First-principles data

(210) B1 AlN surface, top layer AlN, then AlN / DFT (r2SCAN) / γ$_{surf}$ 2.46 J m-2